{"compound": "Ca10Si6F", "space_group": "I-42m", "system": "(101) face, top layer Si, then Ca and Ca", "method": "r²SCAN", "work function φ [eV]": 3.2}
{"compound": "Li2Tl2GeTe4", "space_group": "Fmm2", "method": "PBEsol, with HSE06's band energies", "acoustic-phonon resistivity share ρac/ρ for electrons (nearest 5%) [%]": 5, "electron momentum relaxation time [fs]": 10, "μn from full matrix elements, maximum over axes [cm²/Vs]": 42, "abs(S) at ne = 10¹⁸ cm⁻³ (same model) [μV/K]": 430, "DOS effective mass m*d of electrons with HSE06 band energies [m_e]": 0.74, "weighted electron mobility μ(m*_DOS/me)^(3/2) [cm²/Vs]": 21}
{"compound": "C10H12N2O2S", "space_group": "P-1", "method": "r2SCAN+rVV10", "VB1–VB2 splitting [eV]": 0.10}
{"compound": "La2MgPd4Ge3", "space_group": "P-4m2", "method": "r²SCAN", "imaginary part of the interband dielectric function at 3 eV": 8.5, "imaginary part of the interband dielectric function at 5 eV": 6.4}
{"compound": "Na2GeN2", "space_group": "I4/mmm", "method": "PBEsol", "bulk elastic modulus [GPa]": 40}
{"compound": "KCaF3 (potassium calcium fluoride)", "space_group": "Pnma", "system": "Ba substituting for K (Ba_{K}), at the chemical potential limit most favorable to the defect", "method": "r2SCAN with HSE06 band edges", "remark": "further charges may be stable", "defect formation enthalpy with the Fermi energy at midgap [eV]": -2.39}
{"compound": "Cr2Rh6Pd", "space_group": "C2/m", "method": "r²SCAN", "plasma energy ħω_p [eV]": 4.49, "root-mean-square Fermi velocity [×10⁵ m/s]": 3.41, "resistivity–mean free path product (ρλ) [×10⁻¹⁶ Ω m²]": 9.36, "lowest Drude plasma frequency [eV]": 4.21, "largest principal plasma frequency [eV]": 4.74, "ρλ product along the best axis [×10⁻¹⁶ Ω m²]": 8.88}
{"compound": "tetragonal PrOBr(001) with a face-centered cubic Ag(100) overlayer", "method": "r2SCAN+rVV10 with HSE06 band edges", "remark": "this method failed a lab check: a barrier's change between two metals on one substrate; 4f levels left out", "electron barrier height [eV]": 1.57, "hole barrier height [eV]": 3.81}
{"compound": "BaY2Se4", "space_group": "Pnma", "method": "r2SCAN+rVV10", "VB1–VB2 splitting [eV]": 0.03}
{"compound": "rock-salt ScS", "space_group": "Fm-3m", "method": "r2SCAN+rVV10", "bulk elastic modulus [GPa]": 110}
{"compound": "Ba4Mg3In", "space_group": "P4/mmm", "method": "r²SCAN", "per-atom electron population of the occupied Ba(5p) states": 6.0, "DOS-weighted average of E − EF over occupied Ba 5p states [eV]": -14.20, "per-atom electron population of the occupied In(5s) states": 1.7, "DOS-weighted average of E − EF over occupied In 5s states [eV]": -4.95, "per-atom electron population of the occupied In(5p) states": 2.8, "DOS-weighted average of E − EF over occupied In 5p states [eV]": -0.91}
{"compound": "Pr2NiO4", "space_group": "I4/mmm", "method": "r2SCAN+U", "shear modulus of elasticity [GPa]": 83.2, "E [GPa]": 214, "ν": 0.29, "crystallographic density Dx [g/cm³]": 7.29, "inverse volume compressibility [GPa]": 167, "universal anisotropy": 0.40}
{"compound": "Sr2HgO3", "space_group": "R-3m", "system": "on the lattice of Ba2HgO3", "method": "rev-vdW-DF2", "theoretical band-gap energy [eV]": 1.9}
{"compound": "MgTe2O5", "space_group": "Pbcn", "system": "Sb substituting for Te (Sb_{Te})", "method": "r2SCAN+rVV10, against HSE06's band edges", "energy of the defect's acceptor level (E_VBM = 0) [eV]": 0.75, "depth of the deepest CTL from the closest band edge [eV]": 0.75}
{"compound": "C17H15N3O4S", "space_group": "P-1", "system": "Cl substituting for O (Cl_{O}), 2i Wyckoff site with reduced coordinates (0.48, 0.56, 0.74)", "method": "r2SCAN+rVV10 with HSE06 band edges", "unpaired electron number in the q = +1 state": 0.00, "unpaired electron number in the q = 0 state": 1, "unpaired electron number in the q = -1 state": 0.00}
{"compound": "RbAmO2(CO3)", "space_group": "P63/mmc", "method": "r²SCAN", "average Bader volume of Rb [Å³]": 24.4, "average Bader volume of Am [Å³]": 15.4, "average Bader volume of C [Å³]": 3.3, "average Bader volume of O [Å³]": 15.5}
{"compound": "Cu5In", "space_group": "C2/m", "method": "r²SCAN", "average net Bader charge per Cu atom [e]": -0.07, "average net Bader charge per In atom [e]": 0.37}
{"compound": "Gd3BiO4I4", "space_group": "Amm2", "method": "r2SCAN+rVV10", "average Bader volume of Gd [Å³]": 15.9, "average Bader volume of Bi [Å³]": 19.4, "average Bader volume of O [Å³]": 12.6, "average Bader volume of I [Å³]": 43.1}
{"compound": "YMn6Si6", "space_group": "P6/mmm", "method": "r²SCAN", "remark": "metallic, and in good metals electrons carry most of the heat", "ratio of bulk to shear moduli (K/G)": 1.30, "vl [km s⁻¹]": 7.53, "shear sound velocity [km s⁻¹]": 4.64, "vm [km s⁻¹]": 5.12, "characteristic Debye temperature Θ [K]": 641, "minimum lattice thermal conductivity [W/(m K)]": 1.7}
{"compound": "LiMgPtP", "space_group": "F-43m", "method": "PBEsol", "lowest optical-branch frequency at the BZ center (negative for an imaginary mode) [1/cm]": -73.93}
{"compound": "MgZn2S3", "space_group": "Cmc21", "system": "at T = 300 K", "method": "r²SCAN", "lattice contribution to the thermal conductivity parallel to a [W/(m K)]": 14, "κL,b [W/(m K)]": 16, "lattice part of the thermal conductivity along c [W/(m K)]": 17}
{"compound": "TbFe4P12", "space_group": "Im-3", "system": "(211) surface, ending in P over TbFe2 and, on the other side, ending in P over P and P", "method": "r²SCAN", "surface energy averaged over both terminations [J m⁻²]": 1.79, "mean direction-averaged surface stress (tensile positive) [N/m]": 0.2}
{"compound": "Cd4BeS5", "space_group": "I-4", "method": "r2SCAN+SOC", "valence-band spin-orbit splitting ΔSO [eV]": 0.055, "hole-band spin splitting [meV]": 0.00, "CB spin splitting [meV]": 0.00}
{"compound": "NbON", "space_group": "C2/m", "method": "r²SCAN", "average net Bader charge per Nb atom [e]": 2.69, "average net Bader charge per O atom [e]": -1.19, "average net Bader charge per N atom [e]": -1.50}
{"compound": "SrTa2N4", "space_group": "Cmcm", "system": "holes", "method": "HSE06+SOC", "Seebeck coefficient S at T = 600 K and doping concentration 1e+18 cm⁻³ [μV/K]": 720, "Seebeck coefficient S at T = 600 K and doping concentration 1e+19 cm⁻³ [μV/K]": 522, "Seebeck coefficient S at T = 600 K and doping concentration 1e+20 cm⁻³ [μV/K]": 327, "Seebeck coefficient S at T = 600 K and doping concentration 1e+21 cm⁻³ [μV/K]": 149}
{"compound": "Ba7Rh(BO3)6", "space_group": "R-3", "method": "HSE06", "theoretical minimum direct band gap [eV]": 1.77}
{"compound": "MgRuGe", "space_group": "Pnma", "method": "HSE06", "theoretical band-gap energy [eV]": 0.0}
{"compound": "K2CeAlSi4O12", "space_group": "C2/c", "method": "r2SCAN+U", "E_f [eV atom⁻¹]": -3.2}
{"compound": "RbNdW2O8", "space_group": "C2/c", "method": "r²SCAN", "bulk elastic modulus [GPa]": 96}
{"compound": "MgCN2 (magnesium cyanamide)", "space_group": "R-3m", "system": "(0001) in-plane biaxial strain of -1%", "method": "G0W0+BSE", "binding energy of the lowest zero-momentum exciton [eV]": 1.596, "BSE refractive index at 589 nm": 1.833}
{"compound": "WPt2Ni2", "space_group": "C2/m", "method": "MACE-MPA-0 (machine-learned potential)", "bulk elastic modulus [GPa]": 268}
{"compound": "LiCaPO4 (lithium calcium phosphate)", "space_group": "P31c", "method": "r²SCAN", "minimum phosphorus–oxygen bond distance d_min [angstrom]": 1.53, "minimum lithium–oxygen bond distance d_min [angstrom]": 1.89, "minimum calcium–oxygen bond distance d_min [angstrom]": 2.33}